DFT results

When Mg2 O6 Ta1 V1 (space group R3) is calculated with r2SCAN+U, the elastic stiffness constant C15 is 8.2 GPa.

We ran r2SCAN+U on Cu1 F6 Ni1 (space group R-3) and found that its elastic stiffness constant C15 is -1.4 GPa.

When C16H16N4O4 (space group P-1) is calculated with r2SCAN+rVV10, the elastic stiffness constant C11 is 79.4 GPa, the elastic stiffness constant C12 is 41.7 GPa, the elastic stiffness constant C13 is 35.5 GPa, the elastic stiffness constant C22 is 42.7 GPa, the elastic stiffness constant C23 is 32.0 GPa and the elastic stiffness constant C33 is 46.6 GPa.

We ran r²SCAN on Al4 Ca1 Ir2 Rh1 (space group R-3m) and found that its elastic stiffness constant C11 is 285 GPa, its elastic stiffness constant C12 is 101 GPa, its elastic stiffness constant C13 is 46.0 GPa, its elastic stiffness constant C33 is 111 GPa, its elastic stiffness constant C44 is 63.7 GPa and its elastic stiffness constant C14 is -28.8 GPa.

When Hf2 Mg3 N6 Ti1 (space group C2/m) is calculated with r²SCAN, the elastic stiffness constant C11 is 334 GPa, the elastic stiffness constant C12 is 109 GPa, the elastic stiffness constant C13 is 134 GPa, the elastic stiffness constant C22 is 477 GPa, the elastic stiffness constant C23 is 57.7 GPa and the elastic stiffness constant C33 is 409 GPa.

We ran r²SCAN on Ca2Rh2In3 (space group C2/m) and found that its elastic stiffness constant C11 is 88.8 GPa, its elastic stiffness constant C12 is 51.4 GPa, its elastic stiffness constant C13 is 48.4 GPa, its elastic stiffness constant C22 is 120 GPa, its elastic stiffness constant C23 is 79.9 GPa and its elastic stiffness constant C33 is 109 GPa.

We ran r²SCAN on orthorhombic PdSn and found that its elastic stiffness constant C11 is 155 GPa, its elastic stiffness constant C12 is 115 GPa, its elastic stiffness constant C13 is 88.0 GPa, its elastic stiffness constant C22 is 141 GPa, its elastic stiffness constant C23 is 86.8 GPa and its elastic stiffness constant C33 is 119 GPa.

We ran r2SCAN+rVV10 on C2H8AgN2O4Re (space group P-1) and found that its elastic stiffness constant C45 is 1.5 GPa, its elastic stiffness constant C46 is 1.9 GPa and its elastic stiffness constant C56 is -1.0 GPa.

When Ag1 Mg1 Se4 Sn2 (space group P2/m) is calculated with r²SCAN, the elastic stiffness constant C46 is 6.7 GPa.

When C4H3KN2O4 (space group C2/c) is calculated with r2SCAN+rVV10, the elastic stiffness constant C44 is 4.2 GPa, the elastic stiffness constant C55 is 8.6 GPa, the elastic stiffness constant C66 is 7.7 GPa, the elastic stiffness constant C15 is -12.1 GPa, the elastic stiffness constant C25 is -0.2 GPa and the elastic stiffness constant C35 is 4.0 GPa.

We ran r²SCAN on Hg1 K1 (space group P-1) and found that its elastic stiffness constant C11 is 18.9 GPa, its elastic stiffness constant C12 is 6.0 GPa, its elastic stiffness constant C13 is 7.7 GPa, its elastic stiffness constant C22 is 18.2 GPa, its elastic stiffness constant C23 is 8.6 GPa and its elastic stiffness constant C33 is 21.9 GPa.

When Co1 Mg2 Ru1 Sb2 (space group Ibam) is calculated with r²SCAN, the elastic stiffness constant C11 is 174 GPa, the elastic stiffness constant C12 is 52.1 GPa, the elastic stiffness constant C13 is 47.2 GPa, the elastic stiffness constant C22 is 160 GPa, the elastic stiffness constant C23 is 48.5 GPa and the elastic stiffness constant C33 is 169 GPa.

We ran r2SCAN+rVV10 on Bi1 S2 Sc1 (space group C2/c) and found that its elastic stiffness constant C44 is 28.7 GPa, its elastic stiffness constant C55 is 9.2 GPa, its elastic stiffness constant C66 is 6.1 GPa, its elastic stiffness constant C15 is 19.2 GPa, its elastic stiffness constant C25 is -2.5 GPa and its elastic stiffness constant C35 is -5.0 GPa.

When CaTi2O5 (space group Cmcm) is calculated with r²SCAN, the elastic stiffness constant C11 is 263 GPa, the elastic stiffness constant C12 is 149 GPa, the elastic stiffness constant C13 is 106 GPa, the elastic stiffness constant C22 is 197 GPa, the elastic stiffness constant C23 is 91.8 GPa and the elastic stiffness constant C33 is 210 GPa.

We ran r²SCAN on Li2Ti3O7 (lithium trititanate) (space group P21/m) and found that its elastic stiffness constant C11 is 113 GPa, its elastic stiffness constant C12 is 86.9 GPa, its elastic stiffness constant C13 is 45.4 GPa, its elastic stiffness constant C22 is 271 GPa, its elastic stiffness constant C23 is 94.4 GPa and its elastic stiffness constant C33 is 207 GPa.

When Ag3 Al4 Au1 Sr2 (space group P-4m2) is calculated with r²SCAN, the elastic stiffness constant C11 is 109 GPa, the elastic stiffness constant C12 is 29.0 GPa, the elastic stiffness constant C13 is 58.4 GPa, the elastic stiffness constant C33 is 87.7 GPa, the elastic stiffness constant C44 is 30.7 GPa and the elastic stiffness constant C66 is 22.4 GPa.

We ran r2SCAN+rVV10 on Cl7 Cu2 Rb3 (space group Ccce) and found that its elastic stiffness constant C11 is 37.9 GPa, its elastic stiffness constant C12 is 14.7 GPa, its elastic stiffness constant C13 is 10.6 GPa, its elastic stiffness constant C22 is 57.1 GPa, its elastic stiffness constant C23 is 14.7 GPa and its elastic stiffness constant C33 is 37.9 GPa.

We ran r2SCAN+rVV10 on C12H21NO4 (space group P1) and found that its elastic stiffness constant C45 is 1.4 GPa, its elastic stiffness constant C46 is 1.1 GPa and its elastic stiffness constant C56 is 0.8 GPa.

When Co1 Ir2 (space group Cmcm) is calculated with r²SCAN, the elastic stiffness constant C11 is 447 GPa, the elastic stiffness constant C12 is 210 GPa, the elastic stiffness constant C13 is 212 GPa, the elastic stiffness constant C22 is 495 GPa, the elastic stiffness constant C23 is 225 GPa and the elastic stiffness constant C33 is 456 GPa.

We ran r²SCAN on Cd1 Cu2 Se3 Si1 Te1 (space group Cm) and found that its elastic stiffness constant C44 is 34.8 GPa, its elastic stiffness constant C55 is 34.7 GPa, its elastic stiffness constant C66 is 16.2 GPa, its elastic stiffness constant C15 is 0.6 GPa, its elastic stiffness constant C25 is -0.3 GPa and its elastic stiffness constant C35 is 0.5 GPa.

When CeOs2 (space group Fd-3m) is calculated with r²SCAN, the elastic stiffness constant C11 is 249 GPa, the elastic stiffness constant C12 is 206 GPa and the elastic stiffness constant C44 is 26.3 GPa.

We ran r2SCAN+rVV10 on orthorhombic antimony(III) selenide and found that its elastic stiffness constant C44 is 24.9 GPa, its elastic stiffness constant C55 is 16.0 GPa and its elastic stiffness constant C66 is 5.9 GPa.

We ran r²SCAN on Co4 Ga1 V3 (space group P4/mmm) and found that its elastic stiffness constant C11 is 363 GPa, its elastic stiffness constant C12 is 96.3 GPa, its elastic stiffness constant C13 is 164 GPa, its elastic stiffness constant C33 is 293 GPa, its elastic stiffness constant C44 is 127 GPa and its elastic stiffness constant C66 is 70.2 GPa.

We ran r²SCAN on Cs3 O3 P1 S1 (space group P21/m) and found that its elastic stiffness constant C11 is 36.2 GPa, its elastic stiffness constant C12 is 13.2 GPa, its elastic stiffness constant C13 is 19.8 GPa, its elastic stiffness constant C22 is 48.4 GPa, its elastic stiffness constant C23 is 20.2 GPa and its elastic stiffness constant C33 is 51.7 GPa.